Computed values

Formula & Space group & Functional & Result \\
\hline
CoFeF8 & P-1 & r2SCAN+U & unit cell volume 123.9 Å³; number of atoms in the cell 10 \\
LiBi & Pnma & r2SCAN+rVV10 & unit cell volume 383.4 Å³; number of atoms in the cell 16 \\
FePtNi$_{4}$ & Cmmm & SevenNet-0 (machine-learned potential) & volume of the unit cell 141.4 Å³; number of formula units Z 2 \\
Bi2 Hf6 Ir1 & P$\bar{6}$2m & r²SCAN & unit cell volume (9 atoms) 196.8 Å³ \\
MgCdZnSe$_{3}$ & R3m & r²SCAN & volume of the conventional unit cell (hexagonal axes) 466.5 Å³; number of formula units Z 3 \\
ScHfRu$_{2}$ & P4/mmm & r²SCAN & cell volume V 66.04 Å³; number of atoms in the cell 4; volume per atom 16.51 Å³ \\
AlB$_{2}$P$_{2}$Sb & P3m1 & HSE06 & volume of the unit cell (6 atoms) 99.93 Å³ \\
W$_{2}$S$_{3}$ & P2$_{1}$/m & r²SCAN & unit cell volume (Z = 2) 166.7 Å³ \\
Mn$_{2}$AuCuN & P4/mmm & r²SCAN & cell volume (Z = 1) 64.25 Å³; volume per atom 12.85 Å³ \\
PbCdSn$_{2}$SeS$_{3}$ & Cm & PET-MAD-S 1.6 (machine-learned potential) & cell volume (Z = 2) 400.2 Å³ \\
Cs$_{2}$TeI$_{6}$ (cesium tellurium iodide) & Fm-3m & r²SCAN & conventional cell volume (36 atoms) 1687 Å³ \\
LaTiAl$_{4}$ & P6/mmm & PET-OMAD-S (machine-learned potential) & unit cell volume 118.0 Å³; number of formula units Z 1 \\
Tb$_{2}$Pt$_{3}$Ni$_{4}$In$_{16}$ & Cmmm & PBE & unit-cell volume 1072 Å³; number of atoms in the cell 50; volume per atom 21.44 Å³ \\
AlBO$_{3}$ (aluminum orthoborate) & C2/m & r²SCAN & cell volume 154.0 Å³; number of atoms in the cell 20 \\
Y$_{4}$RuGe$_{8}$ & P-1 & r²SCAN & cell volume 532.7 Å³; number of formula units Z 2; volume per atom 20.49 Å³ \\
chalcostibite CuSbS2 & Pnma & PBEsol & volume of the conventional unit cell 320.0 Å³; number of formula units Z 4; volume per atom 20.00 Å³ \\
α-aluminum arsenate & - & LDA & cell volume V (18 atoms) 230.5 Å³ \\
orthorhombic bismuth metasilicate & Cmc2$_{1}$ & r2SCANh & volume of the conventional unit cell (32 atoms) 443.8 Å³ \\
Na$_{2}$CN$_{2}$ (disodium cyanamide) & C2/m & r²SCAN & unit cell volume 126.8 Å³; number of formula units Z 2; volume per atom 12.68 Å³ \\
NiCu & I41/amd & r²SCAN & volume of the unit cell 87.36 Å³; number of formula units Z 4 \\
CaMg$_{2}$NP & P4/mmm & SCAN+rVV10 & cell volume V (5 atoms) 81.83 Å³ \\
Co3(AsO4)2 & P21/c & r2SCAN+U & volume of the unit cell 585.0 Å³; number of formula units Z 4 \\
CaHfMoO$_{6}$ & P312 & MACE-MPA-0 (machine-learned potential) & cell volume 124.5 Å³; number of atoms in the cell 9 \\
CoSi$_{2}$ (cobalt disilicide) & I4/mcm & HSE06 & unit cell volume 140.2 Å³; number of atoms in the cell 12; volume per atom 11.69 Å³ \\